We ran HSE06 hybrid DFT on wurtzite SiGe (P63mc) (+2.4% shear strain between [11-20] and [0001]) and found that its lowest ω_opt(Γ) (< 0 if imaginary) is 76.95 cm-1.

When Zn3V2O8 (P-1) (at 10 GPa) is calculated with r2SCAN meta-GGA, the lowest ω_opt(Γ) (< 0 if imaginary) is -74.83 cm-1.

We ran r2SCAN meta-GGA on CHf2Ti2 (P-3m1) (using the Hf2Ti2O cell parameters) and found that its lowest ω_opt(Γ) (< 0 if imaginary) is 83.49 cm-1.

We ran GGA-PBEsol on ordered Cs1.5Na0.5Mo0.5W0.5O4 (P3m1) (-0.5% (0001) biaxial strain) and found that its lowest ω_opt(Γ) (< 0 if imaginary) is 29.89 cm-1, its average high-frequency dielectric constant is 2.919, its polarization-averaged long-wavelength refractive index is 1.709 and its refractive index difference n_e − n_o is 0.038.

When Nb2O9Pb3Sr (P-3m1) (using the Ba3SrNb2O9 cell parameters) is calculated with HSE06 hybrid DFT, the lowest ω_opt(Γ) (< 0 if imaginary) is -139.6 cm-1.

We ran MACE-MPA-0 (machine-learned potential) on CaCl2I2Rb2 (I4/mmm) and found that its lowest ω_opt(Γ) (< 0 if imaginary) is 32.07 cm-1.

We ran GGA-PBEsol on Sc2HfN2 (Immm) and found that its lowest ω_opt(Γ) (< 0 if imaginary) is 160.4 cm-1.

We ran GGA-PBEsol on AlSb (F-43m) (+0.75% biaxial strain in the (110) plane) and found that its lowest ω_opt(Γ) (< 0 if imaginary) is 307.0 cm-1, its average high-frequency dielectric constant is 12.13 and its polarization-averaged long-wavelength refractive index is 3.483. When unstrained AlSb (cubic, F-43m) is measured, the electronic permittivity is 10.2. When unstrained AlSb (zincblende, F-43m) is measured, the refractive index is 3.4 (300 K).

We ran PET-OMAD-S+D3(BJ) (machine-learned potential) on Al2Cd2Se3Te2 (P-3m1) and found that its lowest ω_opt(Γ) (< 0 if imaginary) is 28.72 cm-1.

When ordered TiTaSi0.25Ge0.75 (Amm2) (using the Zr4Ta4SiGe3 cell parameters) is calculated with MACE-MPA-0 (machine-learned potential), the lowest ω_opt(Γ) (< 0 if imaginary) is -50.26 cm-1.

When BaInSr2 (P4mm) (using the Sr2BaAl cell parameters) is calculated with SevenNet-0 (machine-learned potential), the lowest ω_opt(Γ) (< 0 if imaginary) is 32.94 cm-1.

We ran r2SCAN meta-GGA on ScAgZnAl (F-43m) and found that its lowest ω_opt(Γ) (< 0 if imaginary) is 120.7 cm-1.

When CuMg3Rh2 (Cmmm) is calculated with GGA-PBEsol, the lowest ω_opt(Γ) (< 0 if imaginary) is 74.96 cm-1.

We ran rVV10 on Au2SiTe3 (Cmc21) and found that its lowest ω_opt(Γ) (< 0 if imaginary) is 20.22 cm-1.

We ran PET-OMAD-S (machine-learned potential) on Co2N (Pnnm) and found that its lowest ω_opt(Γ) (< 0 if imaginary) is 118.5 cm-1.

We ran DFT-LDA on AsMnRu2 (Fm-3m) and found that its lowest ω_opt(Γ) (< 0 if imaginary) is 187.3 cm-1.